First-principles data

compound  symmetry  method  result
Mn2Ge  I4/mmm  r2SCAN  decomposition energy ΔEd (compound minus competing phases) 28 meV/atom; density of states at the Fermi level 0.51 per eV per atom
LaTh2  I4/mmm  r2SCAN  decomposition energy ΔEd (compound minus competing phases) 40 meV/atom; density of states at the Fermi level 1.51 per eV per atom
MgAl2O(BO3)2  R-3c  HSE06  decomposition energy ΔEd (compound minus competing phases) 21 meV/atom
LaPtSi  P6_3/mmc  r2SCAN  decomposition energy ΔEd (compound minus competing phases) 30 meV/atom; density of states at the Fermi level 0.81 per eV per atom
Cs2MnFeCl6  C2/m  r²SCAN+rVV10  decomposition energy ΔEd (compound minus competing phases) 0 meV/atom
CrSiO3  Pmma  r²SCAN+U  decomposition energy ΔEd (compound minus competing phases) 81 meV/atom
Li2ZrV2O5  C2/c  r2SCAN  decomposition energy ΔEd (compound minus competing phases) 31 meV/atom
Ba3Zr2Os2O12  Pn-3m  r2SCAN  decomposition energy ΔEd (compound minus competing phases) 27 meV/atom